First-principles data

With r2SCAN meta-GGA, we obtain for Ba1 In2 Ni2 in C2/m an EFG Vzz (Ba) of -7.76 ×10²¹ V/m², an EFG asymmetry parameter η at the Ba site of 0.40, an absolute value of the nuclear quadrupole coupling constant of barium of 44.3 MHz, a highest-frequency Ba NQR line of 22.7 MHz, an EFG Vzz (Ni) of 2.85 ×10²¹ V/m² and an EFG asymmetry parameter η at the Ni site of 0.29.